Rb2Li2SiO4 in P-1, interstitial O, in the growth that favours it most
functional: r²SCAN with HSE06 band edges
defect formation energy at mid-gap: 2.11 eV

tin(IV) fluoride (SnF4) in I4/mmm, substitutional O on the F site (O_F), site 4c at 0 0.5 0, in the growth that favours it most
functional: r²SCAN+rVV10 with HSE06 band edges
remark: further charges may be stable
defect formation energy at mid-gap: 2.03 eV

Li5O6Re in C2/m, substitutional Tb on the Li site (Tb_Li), site 4g at 0 0.32 0, in the growth that favours it most
functional: r²SCAN with HSE06 band edges
remark: further charges may be stable
defect formation energy at mid-gap: -1.35 eV

ordered CdSe0.75S0.25 in Pmn21, substitutional Fe on the Cd site (Fe_Cd), site 2a at 0 0.83 0.48, in the growth that favours it most
functional: r²SCAN+rVV10 with HSE06 band edges
defect formation energy at mid-gap: 0.41 eV

Bi2O6PdZr in C2, Bi-on-Pd antisite (Bi_Pd), in the growth that favours it most
functional: r²SCAN with HSE06 band edges
remark: further charges may be stable
defect formation energy at mid-gap: 0.98 eV

As4Cd2Si in Pnma, substitutional Ge on the As site (Ge_As), site 4c at 0.11 0.25 0.43, in the growth that favours it most
functional: r²SCAN with HSE06 band edges
defect formation energy at mid-gap: 0.44 eV

AgSe2Y in P212121, Se vacancy defect (Vac_Se), site 4a at 0.23 0.59 0.73, in the growth that favours it most
functional: r²SCAN with HSE06 band edges
remark: further charges may be stable
defect formation energy at mid-gap: 2.54 eV

α-germanium monosulfide, substitutional Al on the Ge site (Al_Ge), in the growth that favours it most
functional: r²SCAN+rVV10 with HSE06 band edges
defect formation energy at mid-gap: 1.74 eV

Li2W2O7 in P-1, Li vacancy, site 2i at 0.31 0.24 0.4, in the growth that favours it most
functional: r²SCAN with HSE06 band edges
defect formation energy at mid-gap: 1.03 eV

Ga5La3O14Sn in P321, substitutional Zr on the La site (Zr_La), in the growth that favours it most
functional: r²SCAN with HSE06 band edges
remark: By its imaginary polar vibration the perfect crystal would distort at 0 K, and these numbers are for the undistorted form
defect formation energy at mid-gap: 0.91 eV

tetragonal lead titanate in P4mm, Mo at an interstitial site (Mo_i), in the growth that favours it most
functional: r²SCAN with HSE06 band edges
remark: further charges may be stable
defect formation energy at mid-gap: 3.38 eV

sulvanite Cu3NbTe4 in P-43m, interstitial Te, in the growth that favours it most
functional: r²SCAN+rVV10 with HSE06 band edges
remark: further charges may be stable
defect formation energy at mid-gap: 2.34 eV

wurtzite magnesium selenide in P63mc, substitutional Br on the Se site (Br_Se), in the growth that favours it most
functional: r²SCAN+rVV10 with HSE06 band edges
defect formation energy at mid-gap: -0.22 eV

Ag10Si4O13 in P-1, Ag vacancy, site 2i at 0.21 0.17 0.56, in equilibrium with the phases into which the crystal would decompose
functional: r²SCAN with HSE06 band edges
remark: further charges may be stable
defect formation energy at mid-gap: 0.63 eV

barium hexachloroplatinate (BaPtCl6) in C2/c, substitutional O on the Cl site (O_Cl), site 8f at 0.2 0.49 0.5, in equilibrium with the phases into which the crystal would decompose
functional: r²SCAN+rVV10 with HSE06 band edges
defect formation energy at mid-gap: 1.63 eV

CdBeTe2 in I-42d, Te vacancy, in the growth that favours it most
functional: r²SCAN+rVV10 with HSE06 band edges
remark: further charges may be stable
defect formation energy at mid-gap: 1.92 eV

titanium tetrafluoride (TiF4) in Pnma, Li at an interstitial site (Li_i), in the growth that favours it most
functional: r²SCAN+rVV10 with HSE06 band edges
remark: further charges may be stable
defect formation energy at mid-gap: -2.44 eV

high-temperature germanium disulfide, Ge vacancy defect (Vac_Ge), site 4e at 0.34 0.5 0.7, in the growth that favours it most
functional: r²SCAN+rVV10 with HSE06 band edges
remark: further charges may be stable
defect formation energy at mid-gap: 2.07 eV

zinc-blende gallium arsenide, substitutional Si on the Ga site (Si_Ga), in the growth that favours it most
functional: r²SCAN with HSE06 band edges
remark: further charges may be stable
defect formation energy at mid-gap: 0.40 eV

AsRuV in F-43m, substitutional N on the As site (N_As), in the growth that favours it most
functional: r²SCAN with HSE06 band edges
remark: further charges may be stable
defect formation energy at mid-gap: 5.50 eV

S4SnSr2 in Ama2, substitutional F on the S site (F_S), site 4b at 0.25 0.07 0.81, in the growth that favours it most
functional: r²SCAN+rVV10 with HSE06 band edges
defect formation energy at mid-gap: 1.03 eV

GaAl3O6 in R-3, Mg on Al's site, site 6c at 0 0 0.43, in the growth that favours it most
functional: r²SCAN with HSE06 band edges
remark: further charges may be stable
defect formation energy at mid-gap: 0.10 eV

CsAs2Se3 in Pnma, Se vacancy, site 8d at 0.12 0.51 0.34, in the growth that favours it most
functional: r²SCAN+rVV10 with HSE06 band edges
remark: further charges may be stable
defect formation energy at mid-gap: 1.11 eV

ZnAl10O16 in R3m, Zn vacancy, in the growth that favours it most
functional: r²SCAN with HSE06 band edges
defect formation energy at mid-gap: 1.67 eV